Simulation summary

compound & space group & method & remark & result \\
\hline
ScCo2Si2 & I4/mmm & DFT-r2SCAN & - & optical dielectric constant (real part, 633 nm) -4.1; imaginary part of the relative permittivity at 633 nm 14 \\
crystalline Re$_3$Tc in contact with a-Al$_2$O$_3$, interfacial oxygen 2 nm⁻² & - & DFT-r2SCAN & a learned potential made the glass; this method failed its lab check & metal gate effective work function 4.682 eV \\